Simulation summary

Calculations on As4Se3 in R-3m (at 3 GPa) with MACE-MPA-0+D3(BJ) (machine-learned potential) yield a softest optical mode frequency at q = 0 (negative if unstable) of 57.93 cm^-1.

With r²SCAN, we obtain for Tl2TiF6 in P-3m1 a hole effective mass in the ab plane of 1.6 m₀ and a hole effective mass along the c axis of 2.9 m₀.